HfRhSc₂ [P4/mmm, tetragonal]; DFT-r2SCAN; energy above the convex hull 101 meV/atom; cohesive energy 5.42 eV/atom; density ρ 7.75 g/cc; formation energy with SOC -0.452 eV/atom
CuF₆PbRb₂ [I4/m, tetragonal]; DFT-r2SCAN; energy above the convex hull 39 meV/atom; cohesive energy 3.86 eV/atom; density ρ 5.35 g/cc; formation energy with SOC -2.476 eV/atom